First-principles data

Ca2Sb2O7 (Imma); SOGGA11; volume of the conventional unit cell (44 atoms) 588.5 Å³
InSc3N4 (#65); MS1; unit-cell volume 189.9 Å³; number of formula units Z 2
Al4RuIr5Ta2 (#139); DFT-PBEsol; unit-cell volume (Z = 2) 337.2 Å³; volume per atom 14.05 Å³
LaRu (Pm-3m); hybrid DFT (HSE06); unit cell volume 44.54 Å³; number of atoms in the cell 2
SnFe3 (#194); OFR2; volume of the unit cell (8 atoms) 108.5 Å³
ZnTe (#216); PET-MAD-S 1.6 (machine-learned potential); volume of the conventional unit cell (8 atoms) 228.1 Å³
Nb2MoTcB6 (Amm2); DFT (r2SCAN); volume of the conventional unit cell (20 atoms) 191.8 Å³
Pb2Pd (#140); r²SCAN+SOC; conventional cell volume (12 atoms) 283.1 Å³
Mn4Ca2N2AsP (#38); PET-OMat-S (machine-learned potential) (remark: not the ground state); unit cell volume 268.6 Å³; number of atoms in the cell 20; volume per atom 13.43 Å³
NiAs-type VP (#194); DFT-PBEsol; unit cell volume (Z = 2) 52.00 Å³
Nb5Ge2B (I4/mcm); DFT (r2SCAN); unit cell volume (Z = 4) 497.3 Å³; volume per atom 15.54 Å³
IrMgF6 (#148); DFT (r2SCAN); cell volume V (hexagonal axes, Z = 3) 299.0 Å³; volume per atom 12.46 Å³
RuCrSr2O5 (#107); DFT (r2SCAN); volume of the unit cell 236.3 Å³; number of formula units Z 2; volume per atom 13.13 Å³
KBa2Te2 (P4/nmm); DFT (r2SCAN); unit cell volume (Z = 2) 514.2 Å³; volume per atom 51.42 Å³
Sn6SSeTe4 (Cm); PET-MAD-S 1.6 (machine-learned potential); cell volume 744.6 Å³; number of formula units Z 2; volume per atom 31.02 Å³
ZnCd2HgSe4 (Cm); GAM; conventional cell volume 481.8 Å³; number of formula units Z 2
alpha-Ti (P63/mmc); PBE0; cell volume V (2 atoms) 34.32 Å³
Li2MgCd (Fm-3m); DFT (r2SCAN); cell volume 295.5 Å³; number of formula units Z 4
In3Cu (#11); r²SCAN+D4; cell volume V (Z = 2) 170.1 Å³
La5GeBi4 (#87); r²SCAN+rVV10; cell volume V (Z = 2) 702.0 Å³
HgI3 (C2); DFT (LDA) (remark: doubtful: it relaxed to a cell whose proportions differ from the given one's by over 8%); volume of the unit cell (Z = 4) 600.0 Å³
Co3LuB2 (#191); DFT-PBEsol; cell volume V (Z = 1) 61.68 Å³
TaSiC2 (#166); DFT-PBEsol; volume of the unit cell (hexagonal axes, Z = 3) 116.2 Å³
NaCoSi (P4/nmm); DFT (r2SCAN); unit cell volume 102.2 Å³; number of atoms in the cell 6